First-principles data

Compound	Symmetry	Method	Result
LiBF4·H2O	Pnna, no. 52	r²SCAN	volume of the unit cell (72 atoms) 672.5 Å³
VMoB2	Pmc21, no. 26	SCAN+rVV10	cell volume (Z = 2) 76.92 Å³; volume per atom 9.615 Å³
C8H12Cl6N4O2Re	P21/c	r²SCAN+rVV10	unit cell volume (Z = 2) 811.8 Å³; volume per atom 12.30 Å³
Ti4W	I4/m	GAM	unit cell volume 168.7 Å³; number of atoms in the cell 10; volume per atom 16.87 Å³
YZnPb	P63/mmc	r²SCAN	cell volume V (Z = 4) 289.2 Å³
K3Ti4(CN2)8	P-3m1, no. 164	r²SCAN	volume of the unit cell 401.8 Å³; number of atoms in the cell 31
NdY3S6	P21/m	MACE-MPA-0 (machine-learned potential)	unit cell volume 478.7 Å³; number of formula units Z 2
Cd5S3Se2	R-3m	GGA-PBEsol	unit cell volume (hexagonal axes) 620.4 Å³; number of formula units Z 3